DFT results

## C15 GdFe2 in Fd-3m
HSE06+D3 results
total magnetic moment: 3.19 μB per formula unit